Simulation summary

Compound	Space group	Case	Theory	Result	expt.
V5Se4	C2/m	-	r2SCAN	entropy of lattice vibrations at 50 K 18.0 J/(mol K); entropy of lattice vibrations at 100 K 76.5 J/(mol K); entropy of lattice vibrations at 200 K 189.0 J/(mol K); entropy of lattice vibrations at 298 K 269.1 J/(mol K); entropy of lattice vibrations at 600 K 420.3 J/(mol K); entropy of lattice vibrations at 1000 K 533.7 J/(mol K)	-
Pd5Sb	C2/m	-	r2SCAN	energy above hull (E_hull) 0.0 meV/atom; cohesive energy of the solid 4.16 eV per atom; D(EF) 0.47 per eV per atom; bare linear specific-heat coefficient γb 6.66 mJ/(mol K²); D_calc 11.38 g cm⁻³; spin-orbit-corrected formation energy per atom -0.309 eV per atom	-
CuSO4	Pnma	-	r2SCAN	constant-volume heat capacity at 50 K 17.4 J/(mol K); constant-volume heat capacity at 100 K 43.8 J/(mol K); constant-volume heat capacity at 200 K 76.8 J/(mol K); constant-volume heat capacity at 298 K 97.8 J/(mol K); constant-volume heat capacity at 600 K 129.0 J/(mol K); constant-volume heat capacity at 1000 K 141.0 J/(mol K)	heat capacity 101 J/(mol K) (273 to 293 K, mean over the temperature range)
CaAg6Sn2	P4/mmm	-	r2SCAN	energy above hull (E_hull) 58 meV/atom; cohesive energy of the solid 3.00 eV per atom; D(EF) 0.27 per eV per atom; bare linear specific-heat coefficient γb 5.76 mJ/(mol K²); D_calc 7.94 g cm⁻³; spin-orbit-corrected formation energy per atom -0.130 eV per atom	-
TcSi	P213	-	r2SCAN+DMFT at 600 K with a fixed double counting	share of the density of states projected onto magnetic ions at the poorer gap edge in dynamical mean-field theory (0 if there is no gap or a wide band sets it) 0.00 %; electronic heat capacity coefficient by DMFT 3.48 mJ/(mol K²)	-
La8PdCu2	C2/m	-	r2SCAN	energy above hull (E_hull) 29 meV/atom; cohesive energy of the solid 4.14 eV per atom; D(EF) 0.88 per eV per atom; bare linear specific-heat coefficient γb 22.9 mJ/(mol K²); D_calc 6.76 g cm⁻³	-
Li2Mg2PdCuSn2	P-4m2	-	r2SCAN	energy above hull (E_hull) 6 meV/atom; cohesive energy of the solid 3.07 eV per atom; D(EF) 0.20 per eV per atom; bare linear specific-heat coefficient γb 3.68 mJ/(mol K²); D_calc 5.88 g cm⁻³; spin-orbit-corrected formation energy per atom -0.431 eV per atom	-
Ta2Co3Au2	R-3m	(0001) surface, 19.9 Å film	PBEsol+DMFT	Sommerfeld constant 20.055 mJ/(mol K²)	-
VCrIr6	P4/mmm	-	PBEsol+DMFT	Sommerfeld constant 34.104 mJ/(mol K²)	-
Sc6SbAs5	C2/m	-	r2SCAN	energy above hull (E_hull) 20 meV/atom; cohesive energy of the solid 4.92 eV per atom; D(EF) 0.12 per eV per atom; bare linear specific-heat coefficient γb 3.4 mJ/(mol K²); D_calc 4.98 g cm⁻³; spin-orbit-corrected formation energy per atom -1.495 eV per atom	-
Sc4RhCo2Hg	R-3m	-	PBEsol+DMFT	Sommerfeld constant 16.160 mJ/(mol K²)	-
CrRhIr2	Ama2	-	r2SCAN	energy above hull (E_hull) 34 meV/atom; cohesive energy of the solid 5.98 eV per atom; D(EF) 0.85 per eV per atom; bare linear specific-heat coefficient γb 8.00 mJ/(mol K²); D_calc 16.42 g cm⁻³; spin-orbit-corrected formation energy per atom -0.188 eV per atom	-
TiTaNb2	P4/mmm	-	r2SCAN	energy above hull (E_hull) 53 meV/atom; cohesive energy of the solid 6.33 eV per atom; D(EF) 1.61 per eV per atom; bare linear specific-heat coefficient γb 15.20 mJ/(mol K²); D_calc 9.68 g cm⁻³; spin-orbit-corrected formation energy per atom 0.048 eV per atom	-
Hf2Te	C2/m	-	r2SCAN	entropy of lattice vibrations at 50 K 17.1 J/(mol K); entropy of lattice vibrations at 100 K 49.8 J/(mol K); entropy of lattice vibrations at 200 K 95.1 J/(mol K); entropy of lattice vibrations at 298 K 123.9 J/(mol K); entropy of lattice vibrations at 600 K 175.2 J/(mol K); entropy of lattice vibrations at 1000 K 213.3 J/(mol K)	-
V2FeAl	I4/mmm	-	r2SCAN	energy above hull (E_hull) 59 meV/atom; cohesive energy of the solid 4.61 eV per atom; D(EF) 0.61 per eV per atom; bare linear specific-heat coefficient γb 5.72 mJ/(mol K²); D_calc 5.81 g cm⁻³	-
D019 Fe3Sn	P63/mmc	-	r2SCAN	energy above hull (E_hull) 64 meV/atom; cohesive energy of the solid 4.25 eV per atom; D(EF) 0.56 per eV per atom; bare linear specific-heat coefficient γb 5.32 mJ/(mol K²); D_calc 8.38 g cm⁻³; spin-orbit-corrected formation energy per atom 0.065 eV per atom	-